Calculated properties

Formula & Symmetry & Theory & Remark & Result \\
\hline
CsSnSe3 & P-1 & r²SCAN + spin-orbit coupling & The undoped crystal's own electrons and holes change the coefficient by 10 μV/K or more up to 10¹⁸ per cm³ at 900 K, and the second set's often at heavier doping and lower temperature too. Those values hang on the gap, and on giving electrons and holes the same relaxation time. r2SCAN usually makes a gap too narrow. HSE06 gives these bands a gap of 1.89 eV & σ/τ at zero doping and T = 900 K 0.0022 ×10¹⁸ per Ω m s \\
3R-MoTe2 & R3m & r²SCAN + spin-orbit coupling & The undoped crystal's own electrons and holes change the coefficient by 10 μV/K or more up to 10¹⁹ per cm³ at 900 K, and the second set's often at heavier doping and lower temperature too. Those values hang on the gap, and on giving electrons and holes the same relaxation time. r2SCAN usually makes a gap too narrow. HSE06 gives these bands a gap of 1.18 eV & intrinsic a-axis conductivity per unit relaxation time (σ_a/τ) at T = 600 K 0.0024 ×10¹⁸ per Ω m s; intrinsic a-axis conductivity per unit relaxation time (σ_a/τ) at T = 900 K 0.086 ×10¹⁸ per Ω m s; intrinsic c-axis conductivity per unit relaxation time (σ_c/τ) at T = 600 K 0.0015 ×10¹⁸ per Ω m s; intrinsic c-axis conductivity per unit relaxation time (σ_c/τ) at T = 900 K 0.051 ×10¹⁸ per Ω m s \\
alpha-BaAl2Ge2 & - & r²SCAN + spin-orbit coupling & The undoped crystal's own electrons and holes change the coefficient by 10 μV/K or more up to 10²⁰ per cm³ at 300 K, up to 10²⁰ at 600 K and up to 10²⁰ at 900 K, and the second set's often at heavier doping and lower temperature too. Those values, of which some even have their sign reversed, hang on the overlap, and on giving electrons and holes the same relaxation time. r2SCAN can close a real gap. HSE06 gives these bands no gap & intrinsic c-axis conductivity per unit relaxation time (σ_c/τ) at room temperature 3.6 ×10¹⁸ per Ω m s; intrinsic c-axis conductivity per unit relaxation time (σ_c/τ) at T = 600 K 5.7 ×10¹⁸ per Ω m s; intrinsic c-axis conductivity per unit relaxation time (σ_c/τ) at T = 900 K 8.2 ×10¹⁸ per Ω m s \\
GeP2S6 & R3 & HSE06 + spin-orbit coupling & - & σ/τ at zero doping and T = 900 K 0.00021 ×10¹⁸ per Ω m s \\
MgAl2Si2 & P-3m1 & r²SCAN + spin-orbit coupling & The undoped crystal's own electrons and holes change the coefficient by 10 μV/K or more up to 10²¹ per cm³ at 300 K, up to 10²¹ at 600 K and up to 10²¹ at 900 K, and the second set's often at heavier doping and lower temperature too. Those values, of which some even have their sign reversed, hang on the overlap, and on giving electrons and holes the same relaxation time. r2SCAN can close a real gap. HSE06 gives these bands no gap & σ/τ at zero doping and T = 300 K 69 ×10¹⁸ per Ω m s; σ/τ at zero doping and T = 600 K 76 ×10¹⁸ per Ω m s; σ/τ at zero doping and T = 900 K 85 ×10¹⁸ per Ω m s \\
CaZnAsF & P4/nmm & r²SCAN + spin-orbit coupling & - & intrinsic a-axis conductivity per unit relaxation time (σ_a/τ) at T = 900 K 0.0025 ×10¹⁸ per Ω m s; intrinsic c-axis conductivity per unit relaxation time (σ_c/τ) at T = 900 K 0.00013 ×10¹⁸ per Ω m s \\
MgGe2Se3 & Immm & r²SCAN + spin-orbit coupling & The undoped crystal's own electrons and holes change the coefficient by 10 μV/K or more up to 10¹⁹ per cm³ at 900 K, and the second set's often at heavier doping and lower temperature too. Those values hang on the gap, and on giving electrons and holes the same relaxation time. r2SCAN usually makes a gap too narrow. HSE06 gives these bands a gap of 0.88 eV & σ/τ at zero doping and T = 600 K 0.015 ×10¹⁸ per Ω m s; σ/τ at zero doping and T = 900 K 0.27 ×10¹⁸ per Ω m s \\
Ag2AuPS4 & Fmm2 & r²SCAN + spin-orbit coupling & - & intrinsic a-axis conductivity per unit relaxation time (σ_a/τ) at T = 900 K 0.0032 ×10¹⁸ per Ω m s; intrinsic b-axis conductivity per unit relaxation time (σ_b/τ) at T = 900 K 0.00067 ×10¹⁸ per Ω m s; intrinsic c-axis conductivity per unit relaxation time (σ_c/τ) at T = 900 K 0.00081 ×10¹⁸ per Ω m s \\
Ba4Bi2O & I4mm & HSE06 + spin-orbit coupling & - & σ/τ at zero doping and T = 300 K 8.3e-05 ×10¹⁸ per Ω m s; σ/τ at zero doping and T = 600 K 0.024 ×10¹⁸ per Ω m s; σ/τ at zero doping and T = 900 K 0.20 ×10¹⁸ per Ω m s \\
Ba7In2Se6F8 & C2/m & r²SCAN + spin-orbit coupling & - & σ/τ at zero doping and T = 900 K 0.00028 ×10¹⁸ per Ω m s \\
ZrOsSi & Pnma & HSE06 + spin-orbit coupling & - & intrinsic a-axis conductivity per unit relaxation time (σ_a/τ) at room temperature 0.81 ×10¹⁸ per Ω m s; intrinsic a-axis conductivity per unit relaxation time (σ_a/τ) at T = 600 K 3.0 ×10¹⁸ per Ω m s; intrinsic a-axis conductivity per unit relaxation time (σ_a/τ) at T = 900 K 8.0 ×10¹⁸ per Ω m s; intrinsic b-axis conductivity per unit relaxation time (σ_b/τ) at room temperature 0.59 ×10¹⁸ per Ω m s; intrinsic b-axis conductivity per unit relaxation time (σ_b/τ) at T = 600 K 2.6 ×10¹⁸ per Ω m s; intrinsic b-axis conductivity per unit relaxation time (σ_b/τ) at T = 900 K 7.3 ×10¹⁸ per Ω m s \\
Ce(AsO4)F & Pnma & r²SCAN + spin-orbit coupling & - & intrinsic a-axis conductivity per unit relaxation time (σ_a/τ) at T = 900 K 0.00028 ×10¹⁸ per Ω m s; intrinsic b-axis conductivity per unit relaxation time (σ_b/τ) at T = 900 K 0.00017 ×10¹⁸ per Ω m s; intrinsic c-axis conductivity per unit relaxation time (σ_c/τ) at T = 900 K 0.00017 ×10¹⁸ per Ω m s \\
ScSiTe3 & P-31m & r²SCAN + spin-orbit coupling & The undoped crystal's own electrons and holes change the coefficient by 10 μV/K or more up to 10¹⁸ per cm³ at 600 K and up to 10¹⁹ at 900 K, and the second set's often at heavier doping and lower temperature too. Those values hang on the gap, and on giving electrons and holes the same relaxation time. r2SCAN usually makes a gap too narrow. HSE06 gives these bands a gap of 0.97 eV & intrinsic a-axis conductivity per unit relaxation time (σ_a/τ) at room temperature 3.6e-05 ×10¹⁸ per Ω m s; intrinsic a-axis conductivity per unit relaxation time (σ_a/τ) at T = 600 K 0.034 ×10¹⁸ per Ω m s; intrinsic a-axis conductivity per unit relaxation time (σ_a/τ) at T = 900 K 0.40 ×10¹⁸ per Ω m s; intrinsic c-axis conductivity per unit relaxation time (σ_c/τ) at room temperature 3.6e-06 ×10¹⁸ per Ω m s; intrinsic c-axis conductivity per unit relaxation time (σ_c/τ) at T = 600 K 0.0050 ×10¹⁸ per Ω m s; intrinsic c-axis conductivity per unit relaxation time (σ_c/τ) at T = 900 K 0.079 ×10¹⁸ per Ω m s \\
PtSnSe4 & C2/m & HSE06 + spin-orbit coupling & - & relaxation-time-normalized electrical conductivity of the undoped crystal along its most conductive axis at 600 K 0.00062 ×10¹⁸ per Ω m s; relaxation-time-normalized electrical conductivity of the undoped crystal along its most conductive axis at 900 K 0.029 ×10¹⁸ per Ω m s; σ/τ (no doping, second principal direction, T = 600 K) 0.00032 ×10¹⁸ per Ω m s; σ/τ (no doping, second principal direction, T = 900 K) 0.018 ×10¹⁸ per Ω m s; undoped conductivity-to-relaxation-time ratio in the third most conductive principal direction at 600 K 0.00031 ×10¹⁸ per Ω m s; undoped conductivity-to-relaxation-time ratio in the third most conductive principal direction at 900 K 0.014 ×10¹⁸ per Ω m s \\
SrMgBiF & P4/nmm & r²SCAN + spin-orbit coupling & The undoped crystal's own electrons and holes change the coefficient by 10 μV/K or more up to 10¹⁸ per cm³ at 900 K, and the second set's often at heavier doping and lower temperature too. Those values hang on the gap, and on giving electrons and holes the same relaxation time. r2SCAN usually makes a gap too narrow. HSE06 gives these bands a gap of 0.78 eV & σ/τ at zero doping and T = 600 K 0.0033 ×10¹⁸ per Ω m s; σ/τ at zero doping and T = 900 K 0.069 ×10¹⁸ per Ω m s \\
ordered In0.75Al0.25Sb & I-42m & r²SCAN + spin-orbit coupling & The undoped crystal's own electrons and holes change the coefficient by 10 μV/K or more up to 10¹⁸ per cm³ at 600 K and up to 10¹⁹ at 900 K, and the second set's often at heavier doping and lower temperature too. Those values, of which some even have their sign reversed, hang on the gap, and on giving electrons and holes the same relaxation time. r2SCAN usually makes a gap too narrow. HSE06 gives these bands a gap of 0.64 eV & σ/τ at zero doping and T = 300 K 0.00047 ×10¹⁸ per Ω m s; σ/τ at zero doping and T = 600 K 0.054 ×10¹⁸ per Ω m s; σ/τ at zero doping and T = 900 K 0.32 ×10¹⁸ per Ω m s \\
CsPbBr3 & P4/mbm & HSE06 + spin-orbit coupling & - & intrinsic a-axis conductivity per unit relaxation time (σ_a/τ) at T = 900 K 0.00047 ×10¹⁸ per Ω m s; intrinsic c-axis conductivity per unit relaxation time (σ_c/τ) at T = 900 K 0.00068 ×10¹⁸ per Ω m s \\
Sn3SeS2 & P-3m1 & HSE06 + spin-orbit coupling & - & intrinsic a-axis conductivity per unit relaxation time (σ_a/τ) at room temperature 0.51 ×10¹⁸ per Ω m s; intrinsic a-axis conductivity per unit relaxation time (σ_a/τ) at T = 600 K 4.7 ×10¹⁸ per Ω m s; intrinsic a-axis conductivity per unit relaxation time (σ_a/τ) at T = 900 K 11 ×10¹⁸ per Ω m s; intrinsic c-axis conductivity per unit relaxation time (σ_c/τ) at T = 600 K 4.7 ×10¹⁸ per Ω m s; intrinsic c-axis conductivity per unit relaxation time (σ_c/τ) at T = 900 K 11 ×10¹⁸ per Ω m s \\
cubic Ca2Sn & Fm-3m & r²SCAN + spin-orbit coupling & The undoped crystal's own electrons and holes change the coefficient by 10 μV/K or more up to 10¹⁸ per cm³ at 600 K and up to 10²⁰ at 900 K, and the second set's often at heavier doping and lower temperature too. Those values, of which some even have their sign reversed, hang on the gap, and on giving electrons and holes the same relaxation time. r2SCAN usually makes a gap too narrow. HSE06 gives these bands a gap of 0.93 eV & σ/τ at zero doping and T = 600 K 0.0092 ×10¹⁸ per Ω m s; σ/τ at zero doping and T = 900 K 0.22 ×10¹⁸ per Ω m s \\
Ge4As2Te7 & R-3m & r²SCAN + spin-orbit coupling & The undoped crystal's own electrons and holes change the coefficient by 10 μV/K or more up to 10¹⁸ per cm³ at 300 K, up to 10¹⁹ at 600 K and up to 10²⁰ at 900 K, and the second set's often at heavier doping and lower temperature too. Those values hang on the gap, and on giving electrons and holes the same relaxation time. r2SCAN can close a real gap & intrinsic a-axis conductivity per unit relaxation time (σ_a/τ) at room temperature 1.1 ×10¹⁸ per Ω m s \\
LaIrGe3 & I4mm & r²SCAN + spin-orbit coupling & The undoped crystal's own electrons and holes change the coefficient by 10 μV/K or more up to 10²¹ per cm³ at 300 K, up to 10²¹ at 600 K and up to 10²¹ at 900 K, and the second set's often at heavier doping and lower temperature too. Those values hang on the overlap, and on giving electrons and holes the same relaxation time. HSE06 gives these bands no gap & intrinsic a-axis conductivity per unit relaxation time (σ_a/τ) at room temperature 240 ×10¹⁸ per Ω m s; intrinsic a-axis conductivity per unit relaxation time (σ_a/τ) at T = 600 K 240 ×10¹⁸ per Ω m s; intrinsic a-axis conductivity per unit relaxation time (σ_a/τ) at T = 900 K 250 ×10¹⁸ per Ω m s; intrinsic c-axis conductivity per unit relaxation time (σ_c/τ) at room temperature 330 ×10¹⁸ per Ω m s; intrinsic c-axis conductivity per unit relaxation time (σ_c/τ) at T = 600 K 330 ×10¹⁸ per Ω m s; intrinsic c-axis conductivity per unit relaxation time (σ_c/τ) at T = 900 K 330 ×10¹⁸ per Ω m s \\
B2 TiRu & Pm-3m & r²SCAN + spin-orbit coupling & The undoped crystal's own electrons and holes change the coefficient by 10 μV/K or more up to 10²¹ per cm³ at 300 K, up to 10²¹ at 600 K and up to 10²¹ at 900 K, and the second set's often at heavier doping and lower temperature too. Those values hang on the overlap, and on giving electrons and holes the same relaxation time. HSE06 gives these bands no gap & σ/τ at zero doping and T = 300 K 450 ×10¹⁸ per Ω m s; σ/τ at zero doping and T = 600 K 450 ×10¹⁸ per Ω m s; σ/τ at zero doping and T = 900 K 450 ×10¹⁸ per Ω m s \\
CuNbS3 & Pnma & r²SCAN + spin-orbit coupling & The undoped crystal's own electrons and holes change the coefficient by 10 μV/K or more up to 10¹⁹ per cm³ at 600 K and up to 10²⁰ at 900 K, and the second set's often at heavier doping and lower temperature too. Those values hang on the gap, and on giving electrons and holes the same relaxation time. r2SCAN usually makes a gap too narrow & σ/τ at zero doping and T = 300 K 0.00027 ×10¹⁸ per Ω m s; σ/τ at zero doping and T = 600 K 0.090 ×10¹⁸ per Ω m s; σ/τ at zero doping and T = 900 K 0.74 ×10¹⁸ per Ω m s \\
ZnC4N2H4I2 & P2_1/m & r²SCAN + spin-orbit coupling & - & σ/τ at zero doping and T = 900 K 0.00012 ×10¹⁸ per Ω m s \\
Cs2UO4 & I4/mmm & r²SCAN + spin-orbit coupling & - & σ/τ at zero doping and T = 900 K 0.00082 ×10¹⁸ per Ω m s \\
Si2BP & I-42d & HSE06 + spin-orbit coupling & - & σ/τ at zero doping and T = 600 K 0.00090 ×10¹⁸ per Ω m s; σ/τ at zero doping and T = 900 K 0.037 ×10¹⁸ per Ω m s \\
CaBi2Te4 & R-3m & r²SCAN + spin-orbit coupling & The undoped crystal's own electrons and holes change the coefficient by 10 μV/K or more up to 10¹⁸ per cm³ at 300 K, up to 10¹⁹ at 600 K and up to 10²⁰ at 900 K, and the second set's often at heavier doping and lower temperature too. Those values, of which some even have their sign reversed, hang on the gap, and on giving electrons and holes the same relaxation time. r2SCAN usually makes a gap too narrow. HSE06 gives these bands a gap of 0.16 eV & intrinsic a-axis conductivity per unit relaxation time (σ_a/τ) at room temperature 0.31 ×10¹⁸ per Ω m s; intrinsic a-axis conductivity per unit relaxation time (σ_a/τ) at T = 600 K 1.4 ×10¹⁸ per Ω m s; intrinsic a-axis conductivity per unit relaxation time (σ_a/τ) at T = 900 K 3.0 ×10¹⁸ per Ω m s; intrinsic c-axis conductivity per unit relaxation time (σ_c/τ) at room temperature 0.024 ×10¹⁸ per Ω m s; intrinsic c-axis conductivity per unit relaxation time (σ_c/τ) at T = 600 K 0.12 ×10¹⁸ per Ω m s; intrinsic c-axis conductivity per unit relaxation time (σ_c/τ) at T = 900 K 0.28 ×10¹⁸ per Ω m s \\
Tl2PbZrSe4 & C2/c & HSE06 + spin-orbit coupling & - & σ/τ at zero doping and T = 600 K 0.00088 ×10¹⁸ per Ω m s; σ/τ at zero doping and T = 900 K 0.022 ×10¹⁸ per Ω m s \\
La2GeI2 & R-3m & HSE06 + spin-orbit coupling & - & intrinsic a-axis conductivity per unit relaxation time (σ_a/τ) at room temperature 5.8e-05 ×10¹⁸ per Ω m s; intrinsic a-axis conductivity per unit relaxation time (σ_a/τ) at T = 600 K 0.066 ×10¹⁸ per Ω m s; intrinsic a-axis conductivity per unit relaxation time (σ_a/τ) at T = 900 K 0.89 ×10¹⁸ per Ω m s; intrinsic c-axis conductivity per unit relaxation time (σ_c/τ) at room temperature 1.7e-06 ×10¹⁸ per Ω m s \\
Bi4O4Se3 & Amm2 & HSE06 + spin-orbit coupling & - & intrinsic a-axis conductivity per unit relaxation time (σ_a/τ) at T = 600 K 0.0055 ×10¹⁸ per Ω m s; intrinsic a-axis conductivity per unit relaxation time (σ_a/τ) at T = 900 K 0.090 ×10¹⁸ per Ω m s; intrinsic b-axis conductivity per unit relaxation time (σ_b/τ) at T = 600 K 0.012 ×10¹⁸ per Ω m s; intrinsic b-axis conductivity per unit relaxation time (σ_b/τ) at T = 900 K 0.21 ×10¹⁸ per Ω m s; intrinsic c-axis conductivity per unit relaxation time (σ_c/τ) at T = 600 K 0.0026 ×10¹⁸ per Ω m s; intrinsic c-axis conductivity per unit relaxation time (σ_c/τ) at T = 900 K 0.037 ×10¹⁸ per Ω m s \\
Rb2GeSe3 & C2/m & r²SCAN + spin-orbit coupling & - & σ/τ at zero doping and T = 900 K 8.7e-05 ×10¹⁸ per Ω m s \\
enargite-type Cu3PS4 & - & r²SCAN + spin-orbit coupling & The undoped crystal's own electrons and holes change the coefficient by 10 μV/K or more up to 10¹⁸ per cm³ at 900 K, and the second set's often at heavier doping and lower temperature too. Those values hang on the gap, and on giving electrons and holes the same relaxation time. r2SCAN usually makes a gap too narrow. HSE06 gives these bands a gap of 2.24 eV & σ/τ at zero doping and T = 900 K 0.0028 ×10¹⁸ per Ω m s \\